Simulation summary

DFT-r2SCAN run on Sc3Ir2Ni [No. 65] finished: unit cell volume (Z = 2) = 195.8 Å³, volume per atom = 16.32 Å³
DFT-PBEsol run on W2MoN3 [No. 187] finished: unit cell volume (6 atoms) = 60.17 Å³
DFT-HSE06 run on YBiFeCrO6 [No. 7] finished: unit cell volume (Z = 2) = 227.8 Å³, volume per atom = 11.39 Å³
DFT (LDA) run on ScZr17Cu6Ga2Si28S3 [No. 38] finished: unit cell volume (114 atoms) = 1796 Å³
DFT-r2SCAN run on Ir4Cd4AlB [C2/m] finished: unit cell volume (Z = 2) = 331.3 Å³
AM05 run on stannite Cu2HgGeS4 finished: unit cell volume (16 atoms) = 319.2 Å³, volume per atom = 19.95 Å³
DFT-HSE06 run on YZr2Pt3 [No. 123] finished: unit cell volume = 118.6 Å³, number of atoms in the cell = 6, volume per atom = 19.77 Å³
PET-OMat-S (machine-learned potential) run on Ge2Sn4S3Se3 [P2/m] finished: unit cell volume (Z = 1) = 296.5 Å³
DFT-HSE06 run on NbCu3 [No. 221] finished: unit cell volume (4 atoms) = 55.86 Å³, volume per atom = 13.96 Å³
DFT-r2SCAN run on Zr3TiCo4Ge4 [No. 6] finished: unit cell volume (12 atoms) = 179.1 Å³
DFT-HSE06 run on La2HfO5 [No. 62] finished: unit cell volume = 522.6 Å³, number of atoms in the cell = 32
DFT (LDA) run on LaY2Sn [No. 123] finished: unit cell volume = 111.0 Å³, number of atoms in the cell = 4